Calculated properties

According to r2SCAN+rVV10, C₂H₈Br₂Si₂ (Pbca) has a mean Bader basin volume (Si) of 5.9 Å³, a mean Bader basin volume (C) of 12.2 Å³, a mean Bader basin volume (H) of 9.8 Å³ and a mean Bader basin volume (Br) of 38.3 Å³.
According to DFT-r2SCAN, Ga₆AuY (P4/mmm) has a mean Bader basin volume (Y) of 17.9 Å³, a mean Bader basin volume (Au) of 23.1 Å³ and a mean Bader basin volume (Ga) of 18.6 Å³.
At the DFT-r2SCAN level, RaZrAs₂O₈ (C2/m) shows a mean Bader basin volume (Ra) of 29.9 Å³, a mean Bader basin volume (Zr) of 10.0 Å³, a mean Bader basin volume (As) of 7.9 Å³ and a mean Bader basin volume (O) of 17.2 Å³.
At the DFT-r2SCAN level, Ru₂VSc (P4/mmm) shows a mean Bader basin volume (Sc) of 9.7 Å³, a mean Bader basin volume (V) of 9.5 Å³ and a mean Bader basin volume (Ru) of 19.9 Å³.
According to DFT-r2SCAN, Ag₂SiAs₂ (I-42d) has a mean Bader basin volume (Ag) of 21.3 Å³, a mean Bader basin volume (Si) of 12.4 Å³ and a mean Bader basin volume (As) of 24.0 Å³.
At the DFT-r2SCAN level, GaCu₂BS₄ (I-4) shows a mean Bader basin volume (Cu) of 13.4 Å³, a mean Bader basin volume (Ga) of 12.1 Å³, a mean Bader basin volume (B) of 4.0 Å³ and a mean Bader basin volume (S) of 21.8 Å³.
According to DFT-r2SCAN, Ir₃VHf₄ (I4/mmm) has a mean Bader basin volume (Hf) of 13.2 Å³, a mean Bader basin volume (V) of 14.1 Å³ and a mean Bader basin volume (Ir) of 23.8 Å³.
According to r2SCAN+rVV10, Rb2HoYSe4 (P2/m) has a mean Bader basin volume (Rb) of 28.0 Å³, a mean Bader basin volume (Ho) of 16.2 Å³, a mean Bader basin volume (Y) of 15.3 Å³ and a mean Bader basin volume (Se) of 38.0 Å³.
According to r2SCAN+rVV10, SnTi₄Te₈ (F-43m) has a mean Bader basin volume (Ti) of 11.8 Å³, a mean Bader basin volume (Sn) of 26.5 Å³ and a mean Bader basin volume (Te) of 37.3 Å³.
At the DFT-r2SCAN level, Rh₂TiSc (P4/mmm) shows a mean Bader basin volume (Sc) of 9.6 Å³, a mean Bader basin volume (Ti) of 10.1 Å³ and a mean Bader basin volume (Rh) of 21.4 Å³.
At the DFT-r2SCAN level, GaRh₃Ni (Cmcm) shows a mean Bader basin volume (Ni) of 10.5 Å³, a mean Bader basin volume (Rh) of 14.8 Å³ and a mean Bader basin volume (Ga) of 10.7 Å³.
At the r2SCAN+rVV10 level, Al₂AuCuTe₄ (Pmn2₁) shows a mean Bader basin volume (Cu) of 16.8 Å³, a mean Bader basin volume (Au) of 28.6 Å³, a mean Bader basin volume (Al) of 8.7 Å³ and a mean Bader basin volume (Te) of 40.7 Å³.
According to r2SCAN+rVV10, C₈H₆CrO₄ (P-1) has a mean Bader basin volume (Cr) of 8.2 Å³, a mean Bader basin volume (H) of 6.1 Å³, a mean Bader basin volume (C) of 10.3 Å³ and a mean Bader basin volume (O) of 19.5 Å³.
At the DFT-r2SCAN level, kappa-phase FeMo₄Zr₉ shows a mean Bader basin volume (Zr) of 18.7 Å³, a mean Bader basin volume (Mo) of 22.8 Å³ and a mean Bader basin volume (Fe) of 22.9 Å³.
At the r2SCAN+U level, Mn₂CaBa₄O₉ (P321) shows a mean Bader basin volume (Ba) of 23.3 Å³, a mean Bader basin volume (Ca) of 12.2 Å³, a mean Bader basin volume (Mn) of 6.7 Å³ and a mean Bader basin volume (O) of 13.8 Å³.
At the r2SCAN+U level, SrVO₅P (C2/c) shows a mean Bader basin volume (Sr) of 16.1 Å³, a mean Bader basin volume (V) of 8.4 Å³, a mean Bader basin volume (P) of 2.8 Å³ and a mean Bader basin volume (O) of 14.0 Å³.
According to DFT-r2SCAN, AuY₄Se₂S (P2/m) has a mean Bader basin volume (Y) of 15.8 Å³, a mean Bader basin volume (Au) of 35.8 Å³, a mean Bader basin volume (Se) of 32.1 Å³ and a mean Bader basin volume (S) of 28.7 Å³.
At the DFT-r2SCAN level, CmCoH₄ (Cmcm) shows a mean Bader basin volume (Cm) of 17.9 Å³, a mean Bader basin volume (Co) of 11.5 Å³ and a mean Bader basin volume (H) of 5.7 Å³.
At the DFT-r2SCAN level, AuCaSrSi₃ (Fmmm) shows a mean Bader basin volume (Sr) of 18.6 Å³, a mean Bader basin volume (Ca) of 14.6 Å³, a mean Bader basin volume (Au) of 30.1 Å³ and a mean Bader basin volume (Si) of 23.8 Å³.
According to DFT-r2SCAN, Ca₂GeS₃ (Immm) has a mean Bader basin volume (Ca) of 13.1 Å³, a mean Bader basin volume (Ge) of 17.8 Å³ and a mean Bader basin volume (S) of 29.8 Å³.
According to r2SCAN+rVV10, Rb2TeS3 (P21/c) has a mean Bader basin volume (Rb) of 29.3 Å³, a mean Bader basin volume (Te) of 29.9 Å³ and a mean Bader basin volume (S) of 38.6 Å³.
At the DFT-r2SCAN level, In₃AgPd₂Y₃ (P-62m) shows a mean Bader basin volume (Y) of 16.1 Å³, a mean Bader basin volume (Pd) of 26.7 Å³, a mean Bader basin volume (Ag) of 22.6 Å³ and a mean Bader basin volume (In) of 25.0 Å³.
At the r2SCAN+U level, MgFe₄P₄O₁₆ (P1) shows a mean Bader basin volume (Mg) of 5.3 Å³, a mean Bader basin volume (Fe) of 10.9 Å³, a mean Bader basin volume (P) of 2.8 Å³ and a mean Bader basin volume (O) of 17.2 Å³.
At the DFT-r2SCAN level, PaPSe (I4/mmm) shows a mean Bader basin volume (Pa) of 19.2 Å³, a mean Bader basin volume (P) of 18.9 Å³ and a mean Bader basin volume (Se) of 25.8 Å³.